Calculated properties

monoclinic Br8Fe2MnTl (Cm, no. 8) | r2SCAN+U+rVV10 | distance to the convex hull: 71 meV atom⁻¹ | volumetric mass density: 4.50 g/cc | formation energy with SOC: -0.826 eV per atom